## monoclinic Zr2AgGa3 in Cm
DFT (r2SCAN) results
Zr 4d partial density of states at the Fermi level per eV per Zr atom: 0.72
Ag 4d partial density of states at the Fermi level per eV per Ag atom: 0.065
Ga 4s partial density of states at the Fermi level per eV per Ga atom: 0.014
Ga 4p partial density of states at the Fermi level per eV per Ga atom: 0.13

## IrZn4 in C2/c
DFT (r2SCAN) results
Ir 5d partial density of states at the Fermi level per eV per Ir atom: 0.62
Zn 3d partial density of states at the Fermi level per eV per Zn atom: 0.009

## cubic Fe2MnAl in F-43m
DFT (r2SCAN) results
Fe 3d partial density of states at the Fermi level per eV per Fe atom: 0.29
Mn 3d partial density of states at the Fermi level per eV per Mn atom: 0.27
Al 3p partial density of states at the Fermi level per eV per Al atom: 0.23

## monoclinic Ca2Pd2Cu in C2/c
DFT (r2SCAN) results
Ca 3d partial density of states at the Fermi level per eV per Ca atom: 0.23
Pd 4d partial density of states at the Fermi level per eV per Pd atom: 0.097
Cu 3d partial density of states at the Fermi level per eV per Cu atom: 0.079

## trigonal Ta2CSe2 in P-3m1
r2SCAN+rVV10 results
Ta 5d partial density of states at the Fermi level per eV per Ta atom: 0.26
C 2p partial density of states at the Fermi level per eV per C atom: 0.049
Se 4p partial density of states at the Fermi level per eV per Se atom: 0.12

## orthorhombic Ca3AgP in Pnma
r2SCAN+rVV10 results
Ca 3d partial density of states at the Fermi level per eV per Ca atom: 0.46
Ag 4d partial density of states at the Fermi level per eV per Ag atom: 0.021
P 3p partial density of states at the Fermi level per eV per P atom: 0.19

## orthorhombic HfIr in Cmcm
DFT (r2SCAN) results
Hf 5d partial density of states at the Fermi level per eV per Hf atom: 0.21
Ir 5d partial density of states at the Fermi level per eV per Ir atom: 0.24

## rhombohedral Y8Si3PTe3 in R-3m
r2SCAN+rVV10 results
Y 4d partial density of states at the Fermi level per eV per Y atom: 0.53
Si 3p partial density of states at the Fermi level per eV per Si atom: 0.12
P 3p partial density of states at the Fermi level per eV per P atom: 0.030
Te 5s partial density of states at the Fermi level per eV per Te atom: 0.002
Te 5p partial density of states at the Fermi level per eV per Te atom: 0.067